| crystal | symmetry | case | functional | VBM depth below vacuum [eV] | experiment |
|---|---|---|---|---|---|
| Bi2Te3 | R3m | atomically thin sheet, 1L | rVV10 | 5.50 | Bi2Te3 (R-3m): surface ionisation energy 5.3 eV (photoemission threshold) |
| Sr7CaPt2O12(10-11) surface | R32 | outermost layer Sr, subsurface O, from the bulk band edges | r²SCAN | 3.90 | - |